Calculated properties

With r2SCAN+rVV10, we obtain for Ti2At3Cl3 (No. 189) a magnetic moment per atom of 0.00 μ_B/atom.
Calculations on SrCa2CrF8 (No. 47) with r2SCAN+U (remark: has imaginary modes) yield a most negative phonon frequency of -217 1/cm, a phonon cutoff frequency of 483 1/cm and a highest LO phonon frequency at Γ of 483 1/cm.
Calculations on RhF4 (rhodium(IV) fluoride) (No. 65) with HSE yield a computed energy gap of 1.98 eV.
With r2SCAN+rVV10, we obtain for SrNpBr6 (C2/m) a computed energy gap of 1.50 eV.
Calculations on KHS (potassium bisulfide) (No. 11) with G0W0+BSE yield a binding energy Eb of the lowest-energy direct exciton of 0.727 eV, a spectral position of the lowest-energy bright exciton of 5.206 eV and a BSE refractive index at 589 nm of 1.762.
Calculations on ScAl3 (110) on top of YScO3 (001) with r2SCAN+rVV10 yield a shortest interatomic distance across the interface of 1.96 angstrom and an interface dipole potential of -0.00473 eV.
Calculations on MoMnAs (P42/mmc) with AM05 (remark: doubtful: it includes the strain energy of another functional's geometry) yield a configurational energy (F-43m ordering taken as zero) of 195.5 meV per atom.
Calculations on La5AuSi2 (No. 140) with r²SCAN yield an avg. Bader vol. (La) of 27.2 Å³, an avg. Bader vol. (Au) of 38.5 Å³ and an avg. Bader vol. (Si) of 28.6 Å³.
With r2SCAN+rVV10, we obtain for Li3InSe2Cl2 (No. 115) a ρ of 3.30 g/cm³, a decomposition energy (negative if stable) of 23 meV per atom and a cohesive energy Ec of 3.50 eV/atom.
Calculations on Rb2Si2O5 (R-3) with r²SCAN yield a bulk modulus B0 of 33 GPa.
With r²SCAN, we obtain for SrIrAuGa2 (P4/nmm) a bulk modulus B0 of 100 GPa.
With r²SCAN, we obtain for CaLa8Co4 (No. 12) a first-neighbor distance r(La–Co) of 2.65 angstrom and a shortest Ca–Ca distance of 4.05 angstrom.